First-principles data

* orthorhombic Hf$_{4}$CN$_{3}$ in No. 38: hybrid DFT (HSE06) unit cell volume (16 atoms) 194.9 Å³
* monoclinic strontium calcium platinum oxide (SrCaPt$_{2}$O$_{6}$) in No. 12: hybrid DFT (HSE06) volume of the unit cell (40 atoms) 473.6 Å³
* trigonal Zn$_{2}$HgS$_{2}$Se in No. 156: PET-OMat-S (machine-learned potential) cell volume V 141.0 Å³, number of atoms in the cell 6
* rhombohedral zirconium vanadium hydride (ZrV$_{2}$H$_{5}$) in No. 146: DFT (r2SCAN) unit-cell volume (hexagonal axes) 364.3 Å³, number of formula units Z 6
* tetragonal MoW$_{6}$Al intermetallic in No. 123: DFT (r2SCAN) unit cell volume 126.1 Å³, number of formula units Z 1, volume per atom 15.76 Å³
* trigonal AlHgSCl in No. 156: DFT (PBEsol) (remark: doubtful: it relaxed to a cell whose proportions differ from the given one's by over 8%) volume of the conventional unit cell (4 atoms) 103.9 Å³, volume per atom 25.98 Å³
* triclinic barium strontium calcium sulfide (Ba$_{2}$SrCaS$_{4}$) in No. 2: PET-OMat-S+D3(BJ) (machine-learned potential) cell volume V 459.5 Å³, number of formula units Z 2
* triclinic C$_{28}$H$_{24}$N$_{2}$S$_{2}$ in No. 2: r2SCAN+rVV10 unit cell volume (Z = 1) 551.6 Å³